With r2SCAN meta-GGA, we obtain for La3Pt2CuIn3 (P-62m) an electron-phonon resistivity at 300 K of 42 μΩ cm.